Calculated properties

1. CdSbS3 [C2/m]: PBE+D3(BJ) conventional cell volume (20 atoms) 470.5 Å³
2. Tl$_{2}$OsO$_{5}$ [P2$_{1}$/c]: r2SCAN unit cell volume (32 atoms) 543.0 Å³
3. CsBr$_{2}$ [I4/mmm]: r²SCAN+rVV10 unit cell volume (Z = 4) 509.2 Å³
4. Cr$_{4}$Al$_{23}$ [P6$_{3}$/mmc]: PBEsol volume of the unit cell 823.0 Å³, number of formula units Z 2
5. Cd$_{6}$Te$_{5}$Se [P31m]: SevenNet-0 (machine-learned potential) unit-cell volume (12 atoms) 423.4 Å³
6. rock-salt NaCl: PBEsol conventional cell volume (8 atoms) 176.4 Å³
7. YTlGeI$_{6}$ [P312]: MS-PBEl unit cell volume 416.8 Å³, number of formula units Z 1
8. UIrSn [P$\bar{6}$2m]: PBEsol unit cell volume 183.6 Å³, number of atoms in the cell 9
9. HfZrS$_{4}$ [C2/c]: rVV10 cell volume V 549.4 Å³, number of formula units Z 4
10. ZnSn$_{3}$O$_{4}$ [P4mm]: PBE+D3(BJ) volume of the unit cell (Z = 1) 137.7 Å³, volume per atom 17.21 Å³
11. Li$_{4}$AgF$_{5}$ [I4/mmm]: PBE unit-cell volume 221.7 Å³, number of formula units Z 2, volume per atom 11.09 Å³
12. NiMnTi2N4 [P4/mmm]: r2SCAN cell volume 148.3 Å³, number of atoms in the cell 16
13. FeNiSbBr [P3m1]: PET-OMat-S (machine-learned potential) (remark: doubtful: it relaxed to a cell whose proportions differ from the given one's by over 8%) unit cell volume 80.78 Å³, number of atoms in the cell 4
14. orthorhombic Bi2Se3 [Pnma]: PET-OMat-S (machine-learned potential) cell volume V (20 atoms) 606.4 Å³
15. HfZrS2Se2 [C2/m]: r²SCAN+rVV10 unit cell volume 290.1 Å³, number of formula units Z 2
16. La$_{2}$Zn$_{3}$Ga$_{2}$ [C2/m]: SevenNet-0 (machine-learned potential) cell volume (14 atoms) 305.6 Å³, volume per atom 21.83 Å³
17. Li$_{2}$ReO$_{3}$ [C2/c]: r2SCAN conventional cell volume 200.6 Å³, number of formula units Z 4
18. C$_{2}$H$_{8}$CdI$_{2}$N$_{4}$Se$_{2}$ [P2$_{1}$/c]: rVV10 volume of the conventional unit cell (76 atoms) 1234 Å³
19. TiNbCr$_{4}$ [F$\bar{4}$3m]: PBEsol unit cell volume 317.6 Å³, number of atoms in the cell 24
20. MgY$_{2}$ [P4/mmm]: MEAM (force field) unit-cell volume 172.7 Å³, number of formula units Z 2, volume per atom 28.78 Å³
21. WMoAl$_{6}$ [P$\bar{1}$]: PET-OMat-S (machine-learned potential) conventional cell volume 121.2 Å³, number of formula units Z 1
22. CuGa$_{2}$Si$_{2}$ [P$\bar{3}$m1]: r2SCAN unit cell volume (Z = 1) 96.10 Å³, volume per atom 19.22 Å³
23. Ga$_{2}$Te$_{5}$ [I4/m]: HSE06 volume of the unit cell (Z = 2) 456.6 Å³
24. MgCdZnTe$_{3}$ [P3m1]: PBE unit cell volume 200.2 Å³, number of formula units Z 1, volume per atom 33.37 Å³